DFT (PBEsol) predicts that Cl1 Fe1 O3 Sr2 [P4/nmm] (remark: other calculations of this phase find no net moment) has a total magnetic moment of 4.33 μB per formula unit. DFT (r2SCAN) predicts that B3 Co2 La1 [I4/mmm] has a total magnetic moment of 0.00 μB per formula unit. DFT (r2SCAN) gives N5 Ti1 Zr4 [C2/m] a total magnetic moment of 0.00 μB per formula unit. DFT (r2SCAN) predicts that Sb1 Ti1 Zr1 [P4/nmm] has a total magnetic moment of 0.00 μB per formula unit. hybrid DFT (HSE06) gives Au1 Lu1 S2 [R$\bar{3}$m] a total magnetic moment of 0.00 μB per formula unit. DFT (r2SCAN) predicts that Ag2 Ga1 Li1 [Fm$\bar{3}$m] has a total magnetic moment of 0.00 μB per formula unit. hybrid DFT (HSE06) predicts that Ba7 Mo4 O19 [C2/m] has a total magnetic moment of 0.00 μB per formula unit. DFT (r2SCAN) predicts that VFe3Co4 [R-3m] has a total magnetic moment of 16.30 μB per formula unit. DFT (r2SCAN) gives Sr2HfZrO6 [P21/m] a total magnetic moment of 0.00 μB per formula unit. DFT (r2SCAN) gives C4 O1 Zr5 [R$\bar{3}$m] a total magnetic moment of 0.00 μB per formula unit. vdW-DF3-opt2 predicts that Bi2 Li4 O1 [I4/mmm] has a total magnetic moment of 0.00 μB per formula unit. r2SCAN+U predicts that triclinic CuWO4 [P-1] has a total magnetic moment of 0.00 μB per formula unit. DFT (r2SCAN) gives Co5 Fe1 Ga4 [P4/mmm] a total magnetic moment of 5.04 μB per formula unit. r2SCAN+U predicts that Cu3 Ge4 K2 O14 Si1 [P$\bar{1}$] has a total magnetic moment of 0.00 μB per formula unit. vdW-DF-cx predicts that Ba2 Ni1 O6 W1 [Fm$\bar{3}$m] (remark: in its own antiferromagnetic order) has a total magnetic moment of 0.00 μB per formula unit. r2SCAN+rVV10 predicts that Br3 Cl2 O4 Y1 [P2/c] has a total magnetic moment of 0.00 μB per formula unit. DFT (r2SCAN) gives Re3B [R-3c] a total magnetic moment of 0.00 μB per formula unit. DFT (PBE) predicts that Cr1 H1 S1 Se1 [I4$_{1}$md] has a total magnetic moment of 3.0 μB per formula unit. DFT (r2SCAN) gives Mn3Co4Ge [P4/mmm] a total magnetic moment of 13.02 μB per formula unit. DFT (r2SCAN) predicts that Cs1 H1 S1 [Pmc2$_{1}$] has a total magnetic moment of 0.00 μB per formula unit. r2SCAN+rVV10 predicts that Cl1 N1 O3 [P2$_{1}$] has a total magnetic moment of 0.00 μB per formula unit. optB86b-vdW gives B1 Cl1 S1 [P$\bar{3}$m1] a total magnetic moment of 0.00 μB per formula unit. DFT (r2SCAN) gives RaZr4S8 [R-3m] a total magnetic moment of 0.00 μB per formula unit. DFT (r2SCAN) gives Ge1 Mn2 Se4 [I$\bar{4}$2m] (remark: doubtful: it relaxed to a cell whose proportions differ from the given one's by over 8%) a total magnetic moment of 0.00 μB per formula unit. r2SCAN+SOC gives Cd1 Fe2 Ti1 [P4/mmm] (remark: doubtful; another spin order may be lower) a total magnetic moment of 3.75 μB per formula unit. r2SCAN+rVV10 gives F6 P1 Tl1 [R$\bar{3}$m] a total magnetic moment of 0.00 μB per formula unit. DFT (PBE) gives Fe1 O6 Pb2 Ta1 [Fm$\bar{3}$m] (remark: another spin order may be lower) a total magnetic moment of 5.00 μB per formula unit. DFT (r2SCAN) gives Ga8C [P21/m] a total magnetic moment of 0.00 μB per formula unit. DFT (PBE) predicts that Be1 Mn1 O4 Si1 [I$\bar{4}$] has a total magnetic moment of 0.00 μB per formula unit. DFT (r2SCAN) gives Ga4 Lu1 Yb1 [Imm2] a total magnetic moment of 0.00 μB per formula unit. DFT (r2SCAN) predicts that B6 Li1 Ni20 Si2 [Fm$\bar{3}$m] has a total magnetic moment of 0.00 μB per formula unit. DFT (r2SCAN) predicts that Na2CuIrF7 [Imma] has a total magnetic moment of 0.00 μB per formula unit.